{"formula": "Bi2SnK2", "sg": "Ibam", "xc": "PBE", "cell volume V [Å³]": 881.4, "number of atoms in the cell": 20}
{"formula": "ZnPd6Nb", "sg": "P4/mmm", "xc": "r²SCAN", "conventional cell volume (8 atoms) [Å³]": 119.3}
{"formula": "Sn4CO", "sg": "P2/m", "xc": "HSEsol", "unit-cell volume (Z = 1) [Å³]": 114.5, "volume per atom [Å³]": 19.08}
{"formula": "NbN", "sg": "P63mc", "xc": "PBEsol", "volume of the conventional unit cell [Å³]": 51.18, "number of formula units Z": 2}
{"formula": "strontium hafnate", "sg": "Pnma", "xc": "r²SCAN", "unit-cell volume (Z = 4) [Å³]": 273.0, "volume per atom [Å³]": 13.65}
{"formula": "mercurous iodide", "sg": "I4/mmm", "xc": "rev-vdW-DF2", "conventional cell volume [Å³]": 284.0, "number of atoms in the cell": 8}
{"formula": "Ba2CaTeO6", "sg": "Fm-3m", "xc": "r²SCAN", "cell volume V (40 atoms) [Å³]": 594.8, "volume per atom [Å³]": 14.87}
{"formula": "4H-SnSe2", "sg": "P63mc", "xc": "optB86b-vdW", "volume of the unit cell [Å³]": 157.0, "number of formula units Z": 2, "volume per atom [Å³]": 26.17}
{"formula": "Zr2MoGe2", "sg": "P4/mbm", "xc": "TM", "unit cell volume (Z = 2) [Å³]": 176.2, "volume per atom [Å³]": 17.62}
{"formula": "thallium niobate", "sg": "P4mm", "xc": "PBEsol", "cell volume V (Z = 1) [Å³]": 78.70}
{"formula": "Sc2HfRu3Si3", "sg": "Amm2", "xc": "PBEsol", "conventional cell volume (Z = 2) [Å³]": 272.6}
{"formula": "RbCsO2Cl", "sg": "Cm", "xc": "PBEsol", "volume of the conventional unit cell [Å³]": 284.3, "number of atoms in the cell": 10}
{"formula": "CsHSe", "sg": "R3m", "xc": "r²SCAN", "unit-cell volume (hexagonal axes) [Å³]": 308.3, "number of atoms in the cell": 9}
{"formula": "Ni2CoPt2Fe2", "sg": "C2/m", "xc": "PET-OMat-S (machine-learned potential)", "volume of the conventional unit cell (14 atoms) [Å³]": 167.8}
{"formula": "In3YTe4", "sg": "Pm-3m", "xc": "r²SCAN+rVV10", "unit cell volume [Å³]": 245.7, "number of formula units Z": 1, "volume per atom [Å³]": 30.71}
{"formula": "Mo4RuNb", "sg": "P3m1", "xc": "r²SCAN+SOC", "unit cell volume (Z = 1) [Å³]": 93.99}
{"formula": "SiGe", "sg": "P6_3/mmc", "xc": "GFN1-xTB (tight binding)", "unit-cell volume [Å³]": 74.36, "number of formula units Z": 2}
{"formula": "PdNi5Ta2", "sg": "P4/mmm", "xc": "PBEsol", "unit cell volume [Å³]": 99.68, "number of formula units Z": 1}
{"formula": "Al3Ag", "sg": "Pm-3m", "xc": "PET-OMAD-S (machine-learned potential)", "volume of the conventional unit cell (4 atoms) [Å³]": 65.36, "volume per atom [Å³]": 16.34}
{"formula": "TaNbO5", "sg": "C2/m", "xc": "PBEsol", "unit cell volume [Å³]": 385.7, "number of atoms in the cell": 28}
{"formula": "NpSrCsCl6", "sg": "P-31c", "xc": "r²SCAN+rVV10", "unit cell volume [Å³]": 673.4, "number of formula units Z": 2}
{"formula": "Zr3SiO8", "sg": "I-42m", "xc": "rigid-ion Morse (force field)", "conventional cell volume (Z = 2) [Å³]": 262.1}
{"formula": "IrOs", "sg": "Pmma", "xc": "r²SCAN", "unit cell volume (Z = 2) [Å³]": 56.40, "volume per atom [Å³]": 14.10}
{"formula": "GeC", "sg": "Ama2", "xc": "HISS", "conventional cell volume (16 atoms) [Å³]": 258.0}